With DFT-r2SCAN, we obtain for monoclinic Na5AcO4 (space group C2/m) an E_hull of 63 meV atom⁻¹, a cohesive energy of 3.90 eV atom⁻¹, a D_calc of 4.60 g cm⁻³ and an energy of formation including the spin-orbit interaction of -1.869 eV atom⁻¹.
Calculations on KGaAl2Br8 (space group R-3) with r2SCAN+rVV10 yield an E_hull of 23 meV atom⁻¹, a cohesive energy of 3.22 eV atom⁻¹ and a D_calc of 3.44 g cm⁻³.
Calculations on monoclinic SrHg2O2Cl2 (space group P21/c) with DFT-r2SCAN yield an E_hull of 0.0 meV atom⁻¹, a cohesive energy of 3.06 eV atom⁻¹, a D_calc of 6.80 g cm⁻³ and an energy of formation including the spin-orbit interaction of -1.494 eV atom⁻¹.
Calculations on K2PmDySe4 (space group P2/m) with r2SCAN+rVV10 (remark: 4f levels left out) yield an E_hull of 3 meV atom⁻¹ and a D_calc of 4.98 g cm⁻³.
With DFT-r2SCAN, we obtain for triclinic Na2Ba2UO2S4 (space group P-1) an E_hull of 0.0 meV atom⁻¹, a cohesive energy of 4.98 eV atom⁻¹, a D_calc of 4.63 g cm⁻³ and an energy of formation including the spin-orbit interaction of -2.344 eV atom⁻¹.
Calculations on Rb3Li3Sb2 (space group R-3m) with r2SCAN+rVV10 yield an E_hull of 42 meV atom⁻¹, a cohesive energy of 2.22 eV atom⁻¹, a D_calc of 3.03 g cm⁻³ and an energy of formation including the spin-orbit interaction of -0.600 eV atom⁻¹.
Calculations on rhombohedral K6PuO6 (space group R-3) with DFT-r2SCAN yield an E_hull of 0.0 meV atom⁻¹, a cohesive energy of 3.93 eV atom⁻¹, a D_calc of 3.92 g cm⁻³ and an energy of formation including the spin-orbit interaction of -2.006 eV atom⁻¹.
Calculations on trigonal K3BrCl2 (space group P-3m1) with r2SCAN+rVV10 yield an E_hull of 2 meV atom⁻¹, a cohesive energy of 3.33 eV atom⁻¹ and a D_calc of 2.33 g cm⁻³.
Calculations on CaTeO3·H2O (space group P21/c) with r2SCAN+rVV10 yield an E_hull of 0.0 meV atom⁻¹, a cohesive energy of 4.37 eV atom⁻¹, a D_calc of 3.95 g cm⁻³ and an energy of formation including the spin-orbit interaction of -1.766 eV atom⁻¹.
Calculations on triclinic C14H14ClN (space group P-1) with r2SCAN+rVV10 yield an E_hull of 176 meV atom⁻¹, a cohesive energy of 4.96 eV atom⁻¹ and a D_calc of 1.43 g cm⁻³.
With r2SCAN+rVV10, we obtain for monoclinic AgPuCl4 (space group C2/m) an E_hull of 86 meV atom⁻¹, a cohesive energy of 3.83 eV atom⁻¹, a D_calc of 5.08 g cm⁻³ and an energy of formation including the spin-orbit interaction of -1.794 eV atom⁻¹.
Calculations on rhombohedral K4CdBr6 (space group R-3c) with r2SCAN+rVV10 yield an E_hull of 0.0 meV atom⁻¹, a cohesive energy of 3.00 eV atom⁻¹ and a D_calc of 3.50 g cm⁻³.
Calculations on orthorhombic Cs2BeGeO4 (space group Fddd) with DFT-r2SCAN yield an E_hull of 69 meV atom⁻¹, a cohesive energy of 4.64 eV atom⁻¹ and a D_calc of 4.43 g cm⁻³.
With r2SCAN+rVV10, we obtain for monoclinic Ba2Cu2ZrSe5 (space group C2/m) an E_hull of 0.0 meV atom⁻¹, a cohesive energy of 4.75 eV atom⁻¹ and a D_calc of 5.98 g cm⁻³.
With r2SCAN+U, we obtain for triclinic Sr2ScMoO6 (space group P-1) an E_hull of 0.0 meV atom⁻¹ and a D_calc of 5.30 g cm⁻³.
With r2SCAN+rVV10, we obtain for monoclinic AgAuCl4 (space group C2/c) an E_hull of 0.0 meV atom⁻¹, a cohesive energy of 2.61 eV atom⁻¹, a D_calc of 5.15 g cm⁻³ and an energy of formation including the spin-orbit interaction of -0.582 eV atom⁻¹.
With r2SCAN+rVV10, we obtain for monoclinic K2CeErSe4 (space group P2/m) (remark: 4f levels left out) an E_hull of 10 meV atom⁻¹, a D_calc of 4.94 g cm⁻³ and a net magnetisation (Er-4f moments not included) of 1 μB per formula unit.
With r2SCAN+rVV10, we obtain for Tl2AgLuCl6 (space group P-1) an E_hull of 11 meV atom⁻¹, a cohesive energy of 3.73 eV atom⁻¹, a D_calc of 5.51 g cm⁻³ and an energy of formation including the spin-orbit interaction of -1.654 eV atom⁻¹.
Calculations on monoclinic Sr2YPaN4 (space group P2/m) with DFT-r2SCAN yield an E_hull of 16 meV atom⁻¹, a cohesive energy of 5.75 eV atom⁻¹, a D_calc of 6.89 g cm⁻³ and an energy of formation including the spin-orbit interaction of -1.608 eV atom⁻¹.
Calculations on monoclinic Tl2Cu5Cm3S8 (space group Cm) with DFT-r2SCAN yield an E_hull of 2 meV atom⁻¹, a cohesive energy of 4.40 eV atom⁻¹, a D_calc of 7.53 g cm⁻³, a net magnetic moment of 0.00 μB per formula unit and an energy of formation including the spin-orbit interaction of -1.114 eV atom⁻¹.
Calculations on tetragonal BaZrSeS2 (space group P4/mmm) with r2SCAN+rVV10 yield an E_hull of 59 meV atom⁻¹, a cohesive energy of 5.45 eV atom⁻¹ and a D_calc of 4.68 g cm⁻³.
With r2SCAN+rVV10, we obtain for triclinic C14H19N3O3 (space group P-1) an E_hull of 152 meV atom⁻¹, a cohesive energy of 4.74 eV atom⁻¹ and a D_calc of 1.38 g cm⁻³.
Calculations on orthorhombic Ca2MnAs2 (space group Cmc21) with DFT-r2SCAN yield an E_hull of 0.0 meV atom⁻¹, a cohesive energy of 3.80 eV atom⁻¹ and a D_calc of 3.87 g cm⁻³.
With r2SCAN+U+rVV10, we obtain for HgFeCl2 (space group C2/m) an E_hull of 60 meV atom⁻¹, a D_calc of 5.54 g cm⁻³ and an energy of formation including the spin-orbit interaction of -0.833 eV atom⁻¹.